First-principles data

r2SCAN+rVV10 shifted to the HSE06 gap run on germanium monosulfide (space group No. 44) finished: theoretical optical absorption onset relative to Eg = 1.16 eV, direct optical absorption onset E_onset at 10 μm⁻¹ = 2.84 eV, direct contribution to the absorption coefficient at 589 nm = 1.4 per μm, theoretical maximum power conversion efficiency of a 0.5 μm thick solar cell from direct absorption = 6.9 %
r2SCAN shifted to the HSE06 gap run on KRuO3 (space group No. 148) finished: theoretical optical absorption onset relative to Eg = 0.02 eV, direct optical absorption onset E_onset at 10 μm⁻¹ = 2.74 eV, direct contribution to the absorption coefficient at 589 nm = 0.00 per μm, theoretical maximum power conversion efficiency of a 0.5 μm thick solar cell from direct absorption = 17.5 %